TiVF$_6$ (space group Fm$\bar{3}$m) / r²SCAN + spin-orbit coupling / m$_L$(Ti) with spins along the a direction -0.006 μ_B / m$_L$(V) with spins along the a direction -0.031 μ_B
FePt$_4$ (space group R$\bar{3}$m) / r²SCAN + spin-orbit coupling / orbital moment per Fe atom (M ∥ c) 0.073 μ_B
Sc3Co (space group Cmcm) / r²SCAN + spin-orbit coupling / orbital moment per Co atom (M ∥ c) 0.040 μ_B
VGaAsO (space group P4/nmm) / r²SCAN + spin-orbit coupling / orbital moment per V atom (M ∥ c) -0.014 μ_B
NiPd$_3$ (space group Pmm2) / r²SCAN + spin-orbit coupling / orbital moment per Ni atom (M ∥ c) 0.087 μ_B / m$_L$(Ni) with spins along the a direction 0.083 μ_B
MnAuTe$_4$ (space group P2/m) / r²SCAN + spin-orbit coupling / orbital magnetic moment of manganese with spins along [3 0 $\bar{2}$] 0.027 μ_B / orbital magnetic moment of gold with spins along [3 0 $\bar{2}$] -0.001 μ_B
VCoIrAl (space group F-43m) / r²SCAN + spin-orbit coupling / m$_L$(Co) with spins along the a direction 0.015 μ_B / m$_L$(Ir) with spins along the a direction -0.009 μ_B
MnNi4Au (space group F-43m) / r²SCAN + spin-orbit coupling / m$_L$(Ni) with spins along the a direction 0.041 μ_B
ScCoSn (space group Cmcm) / r²SCAN + spin-orbit coupling / orbital moment per Co atom (M ∥ c) 0.055 μ_B / Co orbital moment for magnetization along the b axis 0.054 μ_B
CrGeOS (space group R3m) / r²SCAN + spin-orbit coupling / Cr orbital moment for magnetization along the b axis -0.025 μ_B
TiVCo$_2$ (space group P4/mmm) / r²SCAN + spin-orbit coupling / orbital moment per V atom (M ∥ c) -0.003 μ_B / orbital moment per Co atom (M ∥ c) 0.039 μ_B / m$_L$(Ti) with spins along the a direction -0.010 μ_B / m$_L$(V) with spins along the a direction -0.007 μ_B / m$_L$(Co) with spins along the a direction 0.038 μ_B
CoBe5 (space group F-43m) / r²SCAN + spin-orbit coupling / m$_L$(Co) with spins along the a direction 0.014 μ_B